First-principles data

r2SCAN gives Fe6ZnP4 in Amm2 a stiffness coefficient c<sub>11</sub> of 161 GPa, a stiffness coefficient c<sub>12</sub> of 92.2 GPa, a stiffness coefficient c<sub>13</sub> of 61.4 GPa, a stiffness coefficient c<sub>22</sub> of 251 GPa, a stiffness coefficient c<sub>23</sub> of 99.2 GPa and a stiffness coefficient c<sub>33</sub> of 225 GPa.
r2SCAN predicts that La<sub>2</sub>Ni<sub>15</sub>Cu<sub>2</sub> in R-3m, No. 166 has a shear elastic modulus of 68 GPa and a Young's modulus E of 178 GPa.
r2SCAN predicts that ScFe<sub>3</sub>Co<sub>8</sub>Ga<sub>4</sub> in R-3m, No. 166 has an orbital-resolved DOS at E<sub>F</sub> for Sc 3d (eV⁻¹ per Sc atom) of 0.24, an orbital-resolved DOS at E<sub>F</sub> for Fe 3d (eV⁻¹ per Fe atom) of 0.17, an orbital-resolved DOS at E<sub>F</sub> for Co 3d (eV⁻¹ per Co atom) of 0.54, an orbital-resolved DOS at E<sub>F</sub> for Ga 4s (eV⁻¹ per Ga atom) of 0.031 and an orbital-resolved DOS at E<sub>F</sub> for Ga 4p (eV⁻¹ per Ga atom) of 0.22.
r2SCAN+rVV10 and r2SCAN predicts that BaAg<sub>2</sub>SiSe<sub>4</sub> in I222, No. 23 has a Raman shift Δν̃ of the most intense peak of 223 cm⁻¹, a percent of the area under the Raman spectrum due to the strongest band of 35, a Raman efficiency (strongest line) of 1500 ×10⁻⁹ per cm per sr, a total Raman scattering efficiency S of 4300 ×10⁻⁹ per cm per sr and an average high-frequency dielectric constant ε<sub>∞</sub> of 6.61.
r2SCAN gives chalcopyrite AgGaTe<sub>2</sub> a net magnetization of 0.00 μB/atom.
HSE06 with spin-orbit coupling gives AgBiI in P-3m1, No. 164 a calculated electronic band gap of 0.00 eV.
r2SCAN+rVV10 gives Li2CaPbBr6 in R3 an ab-plane effective electron mass of 1.0 m_e and an effective electron mass in the c direction of 1.5 m_e.
r2SCAN predicts that TaFeRuPt in Pmmm has a bulk elastic modulus of 250 GPa.
r2SCAN+rVV10 gives AgGe<sub>4</sub>Te<sub>5</sub> in I4/mmm, No. 139 an orbital-resolved DOS at E<sub>F</sub> for Ag 4d (eV⁻¹ per Ag atom) of 0.18, an orbital-resolved DOS at E<sub>F</sub> for Ge 4s (eV⁻¹ per Ge atom) of 0.10, an orbital-resolved DOS at E<sub>F</sub> for Ge 4p (eV⁻¹ per Ge atom) of 0.10, an orbital-resolved DOS at E<sub>F</sub> for Te 5s (eV⁻¹ per Te atom) of 0.012 and an orbital-resolved DOS at E<sub>F</sub> for Te 5p (eV⁻¹ per Te atom) of 0.38.
r2SCAN predicts that SrPd4Sn6 in I-42m has a real permittivity ε′ at 633 nm of -6.9 and an absorptive part ε<sub>2</sub> of the complex permittivity for 633 nm light of 23.
r2SCAN predicts that Ta<sub>13</sub>O<sub>33</sub> in C2/m, No. 12 has a mass per unit volume of 7.22 g/cm3, an energy relative to competing phases of 30 meV per atom, a cohesive energy per atom of 7.31 eV atom⁻¹ and a density of states at the Fermi level of 0.11 per eV per atom.
r2SCAN+rVV10 shifted to the HSE06 gap gives MnAl<sub>2</sub>Te<sub>4</sub> in P-42m, No. 111 a refractive index n (λ → ∞) of 2.62, an ion-clamped dielectric constant of 6.87, an index of refraction n for 589 nm light of 2.88, an optical anisotropy Δn in the long-wavelength limit of 0.034, a birefringence at 589 nm of 0.040 and a direct-transition absorption onset at α = 1 × 10⁴ cm⁻¹ of 2.24 eV.
r2SCAN gives Sc<sub>3</sub>Ru<sub>3</sub>Ge<sub>2</sub>Si in P-62m, No. 189 an interband part of Im ε(ω) at a photon energy of 3 eV of 21 and an interband part of Im ε(ω) at a photon energy of 5 eV of 9.4.
HSE06 gives Cs<sub>3</sub>AcU<sub>2</sub>S<sub>9</sub> in P-3m1, No. 164 a calculated minimum direct band gap of 1.48 eV, a calculated band gap with SOC of 1.10 eV and a calculated SOC-corrected minimum direct gap of 1.13 eV.
r2SCAN gives Ag<sub>2</sub>Au<sub>3</sub>Ge in P2<sub>1</sub>/m, No. 11 a D(E<sub>F</sub>) of 0.24 per eV per atom.
r2SCAN gives V<sub>3</sub>WS<sub>6</sub> in P6<sub>3</sub>22, No. 182 a W spin moment magnitude (with SOC) of 0.43 Bohr magnetons.